DFT (r2SCAN) gives InAg3 [C2/m, no. 12] a lightness (L*) of 90, an a* (CIELAB colour) of 0.00, a CIE b* of 2 and a chroma C* of 2. DFT (r2SCAN) gives PdLaO3 [R-3c, no. 167] a lightness (L*) of 64, an a* (CIELAB colour) of 1, a CIE b* of 23 and a chroma C* of 23. DFT (r2SCAN) gives IrCaSb [Pnma, no. 62] a lightness (L*) of 70, an a* (CIELAB colour) of 9, a CIE b* of 5 and a chroma C* of 10. DFT (r2SCAN) gives Al3IrY3Ge2 [P-62m, no. 189] a lightness (L*) of 75, an a* (CIELAB colour) of 1, a CIE b* of -2 and a chroma C* of 2. DFT (r2SCAN) predicts that InTi4C3 [P63/mmc, no. 194] has a lightness (L*) of 76, an a* (CIELAB colour) of 1, a CIE b* of 5 and a chroma C* of 5. r²SCAN+rVV10 gives Au3AgSr2Sb4 [P-4m2, no. 115] a lightness (L*) of 73, an a* (CIELAB colour) of -1, a CIE b* of -2 and a chroma C* of 2. r²SCAN+rVV10 gives Ni2SbSe2 [P63/mmc] a lightness (L*) of 76, an a* (CIELAB colour) of 0.00, a CIE b* of -5 and a chroma C* of 5. DFT (r2SCAN) gives Hg4Ba [I4/mmm, no. 139] a lightness (L*) of 84, an a* (CIELAB colour) of 0.00, a CIE b* of 4 and a chroma C* of 4. DFT (r2SCAN) predicts that MgCu4Sn-type Ni4MgPr has a lightness (L*) of 80, an a* (CIELAB colour) of 3, a CIE b* of 9 and a chroma C* of 9. DFT (r2SCAN) gives YbSeO4 [Cmcm] a lightness (L*) of 33, an a* (CIELAB colour) of -1, a CIE b* of -13 and a chroma C* of 13. DFT (r2SCAN) gives PtZr6Sb2 [P-62m, no. 189] a lightness (L*) of 79, an a* (CIELAB colour) of -2, a CIE b* of 6 and a chroma C* of 6. DFT (r2SCAN) gives ScPd3S4 [Pm-3n, no. 223] a lightness (L*) of 72, an a* (CIELAB colour) of -2, a CIE b* of -5 and a chroma C* of 5. DFT (r2SCAN) predicts that TaCa6O8 [Fm-3m, no. 225] has a lightness (L*) of 27, an a* (CIELAB colour) of -4, a CIE b* of -11 and a chroma C* of 11. DFT (r2SCAN) predicts that GaNi2Dy6 [Immm, no. 71] has a lightness (L*) of 79, an a* (CIELAB colour) of 1, a CIE b* of 4 and a chroma C* of 4. DFT (r2SCAN) predicts that TiPo [P63/mmc, no. 194] has a lightness (L*) of 63, an a* (CIELAB colour) of 0.00, a CIE b* of 0.00 and a chroma C* of 0.00. DFT (r2SCAN) predicts that AgY3 [Pnma, no. 62] has a lightness (L*) of 80, an a* (CIELAB colour) of -1, a CIE b* of 1 and a chroma C* of 2. DFT (r2SCAN) predicts that Sr2Pt3AuGe4 [P-4m2] has a lightness (L*) of 81, an a* (CIELAB colour) of 3, a CIE b* of 6 and a chroma C* of 7. DFT (r2SCAN) predicts that MgPdPtZn [I-4m2] has a lightness (L*) of 82, an a* (CIELAB colour) of 1, a CIE b* of 6 and a chroma C* of 6. r²SCAN+rVV10 gives La8GeTe4S3 [R-3m] a lightness (L*) of 54, an a* (CIELAB colour) of 0.00, a CIE b* of -6 and a chroma C* of 6. DFT (r2SCAN) gives Ga4Pd3RhY2 [P-4m2, no. 115] a lightness (L*) of 79, an a* (CIELAB colour) of 5, a CIE b* of 6 and a chroma C* of 8. DFT (r2SCAN) predicts that PdRhZr [Cm, no. 8] has a lightness (L*) of 77, an a* (CIELAB colour) of 2, a CIE b* of 0.00 and a chroma C* of 2. DFT (r2SCAN) gives Cu10Zn [C2/m] a lightness (L*) of 86, an a* (CIELAB colour) of 2, a CIE b* of 10 and a chroma C* of 10. r²SCAN+rVV10 predicts that SnTe2Se [Cmcm, no. 63] has a lightness (L*) of 78, an a* (CIELAB colour) of -1, a CIE b* of -4 and a chroma C* of 4. DFT (r2SCAN) gives AuTa3N [Cmcm, no. 63] a lightness (L*) of 77, an a* (CIELAB colour) of 2, a CIE b* of 0.00 and a chroma C* of 2. DFT (r2SCAN) gives CaCu5-type Pt5Nd a lightness (L*) of 84, an a* (CIELAB colour) of -3, a CIE b* of 5 and a chroma C* of 6. DFT (r2SCAN) gives PtRh4Ni4 [I4/mmm, no. 139] a lightness (L*) of 88, an a* (CIELAB colour) of -1, a CIE b* of 1 and a chroma C* of 2. DFT (r2SCAN) gives Ti2Zr2Y [P4/mbm, no. 127] a lightness (L*) of 81, an a* (CIELAB colour) of -1, a CIE b* of 1 and a chroma C* of 1. r²SCAN+rVV10 gives ScLa3O [Pm-3m, no. 221] a lightness (L*) of 87, an a* (CIELAB colour) of 0.00, a CIE b* of 3 and a chroma C* of 3. DFT (r2SCAN) gives Sc10Ge3Si3 [P-62m, no. 189] a lightness (L*) of 76, an a* (CIELAB colour) of -1, a CIE b* of 4 and a chroma C* of 4. DFT (r2SCAN) predicts that Ga7Cu4La3 [C2/m, no. 12] has a lightness (L*) of 81, an a* (CIELAB colour) of 0.00, a CIE b* of 3 and a chroma C* of 3. r²SCAN+rVV10 gives BiSnLa [Cmcm, no. 63] a lightness (L*) of 74, an a* (CIELAB colour) of 3, a CIE b* of -1 and a chroma C* of 3. DFT (r2SCAN) predicts that IrNi2Fe [P4/mmm, no. 123] has a lightness (L*) of 85, an a* (CIELAB colour) of -1, a CIE b* of 2 and a chroma C* of 2.